With LDA, we obtain for CsCl-type RuSi (space group Pm-3m) a cell volume of 24.31 Å³, a number of atoms in the cell of 2 and a volume per atom of 12.15 Å³.
Calculations on InAlSnO4 (space group P21/c) with r²SCAN+rVV10 yield a unit-cell volume of 359.5 Å³ and a number of formula units Z of 4.
With r²SCAN, we obtain for CsNaSe (space group P42/mmc) a volume of the unit cell of 246.8 Å³ and a number of formula units Z of 2.
Calculations on TiZrH2 (space group Pmmm, No. 47) with SevenNet-0 (machine-learned potential) yield a unit-cell volume of 45.77 Å³ and a number of formula units Z of 1.
Calculations on Ti8O13 (space group R-3, No. 148) with r²SCAN yield a volume of the conventional unit cell (hexagonal axes, 63 atoms) of 722.0 Å³.
With r²SCAN, we obtain for SrPd4Pt (space group Cmmm) a volume of the conventional unit cell of 222.6 Å³ and a number of atoms in the cell of 12.
With r²SCAN+rVV10, we obtain for SrPbBr4 (space group P2/m) a unit-cell volume of 215.1 Å³, a number of atoms in the cell of 6 and a volume per atom of 35.85 Å³.
With PBE, we obtain for VTiO4 (space group C2/c, No. 15) a cell volume of 497.2 Å³ and a number of formula units Z of 8.
With r²SCAN+D3(BJ), we obtain for Ga6Se5S (space group Cm, No. 8) a volume of the unit cell (Z = 2) of 575.9 Å³ and a volume per atom of 23.99 Å³.
Calculations on Ge2N2O (space group Cmc2_1, No. 36) with r²SCAN yield a volume of the conventional unit cell (Z = 4) of 277.1 Å³.
Calculations on Co2AlSi2 (space group C2/m) with PET-OMat-S (machine-learned potential) yield a cell volume (10 atoms) of 124.5 Å³.
Calculations on CoHfB2O6 (space group R-3, No. 148) with HSE06 yield a unit-cell volume (hexagonal axes, Z = 3) of 296.4 Å³.
Calculations on PbLiKN2 (space group P-4m2, No. 115) with PBE yield a cell volume of 96.27 Å³, a number of atoms in the cell of 5 and a volume per atom of 19.25 Å³.
With rVV10, we obtain for Rb2Ag2TiSe4 (space group C222) a volume of the conventional unit cell (18 atoms) of 528.2 Å³.
Calculations on SnCo2DyGe (space group I4mm, No. 107) with PBE yield a cell volume (Z = 2) of 179.0 Å³ and a volume per atom of 17.90 Å³.
With MACE-MPA-0 (machine-learned potential), we obtain for SrAl2HfO6 (space group I-42m) a unit cell volume (Z = 2) of 208.1 Å³.